Computed values

Crystal, Space group, Method, Result
Fr₂Tl₃F₅, "C2/m, #12", r2SCAN, electron DOS mass mde 1.2 m_e; Nc at 300 K 3.4e+19 per cm³; ΔE to next CB 0.42 eV; effective mass of a hole (m*h) 2.3 m_e; mh* (DOS) 4.7 m_e; Nv at 300 K 2.5e+20 per cm³
Na3SmBr6, R-3, r²SCAN+rVV10, electron DOS mass mde 8.5 m_e; Nc at 300 K 6.3e+20 per cm³; ΔE to next CB 0.00 eV; effective mass of a hole (m*h) 4.0 m_e; mh* (DOS) 9.0 m_e; Nv at 300 K 6.7e+20 per cm³
C₂₃H₁₅BrO, "P2₁, #4", r²SCAN+rVV10, electron DOS mass mde 11 m_e; Nc at 300 K 8.8e+20 per cm³; ΔE to next CB 0.00 eV; effective mass of a hole (m*h) 2.5 m_e; mh* (DOS) 2.4 m_e; Nv at 300 K 9.5e+19 per cm³
Mg₃₀NiNbO₃₂, "P4/mmm, #123", r²SCAN+U, electron DOS mass mde 12 m_e; Nc at 300 K 1e+21 per cm³; energy separation to the next conduction band of the same spin 0.04 eV; energy offset to the CBM of the other spin channel 0.74 eV; mh* (DOS) 21 m_e; Nv at 300 K 2.5e+21 per cm³
InAlSe₂, "C2/c, #15", r²SCAN+rVV10, electron DOS mass mde 0.28 m_e; Nc at 300 K 3.8e+18 per cm³; ΔE to next CB 2.56 eV; effective mass of a hole (m*h) 0.44 m_e; mh* (DOS) 0.71 m_e; Nv at 300 K 1.5e+19 per cm³
Fr₃(B₁₂H₁₂)I, "R-3m, #166", r2SCAN, electron DOS mass mde 0.40 m_e; Nc at 300 K 6.3e+18 per cm³; ΔE to next CB 0.72 eV; effective mass of a hole (m*h) 1.4 m_e; mh* (DOS) 11 m_e; Nv at 300 K 9.3e+20 per cm³
Li₂CaCdCl₆, "R3, #146", r2SCAN, electron DOS mass mde 0.69 m_e; Nc at 300 K 1.4e+19 per cm³; ΔE to next CB 2.00 eV; effective mass of a hole (m*h) 4.9 m_e; mh* (DOS) 12 m_e; Nv at 300 K 1.1e+21 per cm³
La6CrO12, R-3, r2SCAN, electron DOS mass mde 18 m_e; Nc at 300 K 1.9e+21 per cm³; ΔE to next CB 0.00 eV; effective mass of a hole (m*h) 5.1 m_e; mh* (DOS) 10 m_e; Nv at 300 K 8.1e+20 per cm³
YAuO₃, "Pbcm, #57", r2SCAN, electron DOS mass mde 7.9 m_e; Nc at 300 K 5.6e+20 per cm³; ΔE to next CB 0.00 eV; effective mass of a hole (m*h) 1.8 m_e; mh* (DOS) 3.9 m_e; Nv at 300 K 1.9e+20 per cm³
SrLaFeTiO₆, "F-43m, #216", r²SCAN+U, electron DOS mass mde 6.2 m_e; Nc at 300 K 3.9e+20 per cm³; energy separation to the next conduction band of the same spin 0.01 eV; effective mass of a hole (m*h) 1.2 m_e; mh* (DOS) 3.0 m_e; Nv at 300 K 1.3e+20 per cm³
NaUSb₂S₆, "R3, #146", r²SCAN+rVV10, electron DOS mass mde 6.8 m_e; Nc at 300 K 4.5e+20 per cm³; energy separation to the next conduction band of the same spin 0.02 eV; energy offset to the CBM of the other spin channel 0.24 eV; effective mass of a hole (m*h) 19 m_e; mh* (DOS) 6.3 m_e
Bi2SnF8, C2/m, r2SCAN, electron DOS mass mde 3.0 m_e; Nc at 300 K 1.3e+20 per cm³; ΔE to next CB 0.12 eV; effective mass of a hole (m*h) 2.8 m_e; mh* (DOS) 2.8 m_e; Nv at 300 K 1.2e+20 per cm³